compound; method; remark; computed gap without tail states [eV]
non-crystalline Si14Ge9Se77; HSE; a learned potential made the glass; 2.595
non-crystalline As24Sb23Si11.5Te41.5; HSE; a learned potential made the glass; 1.33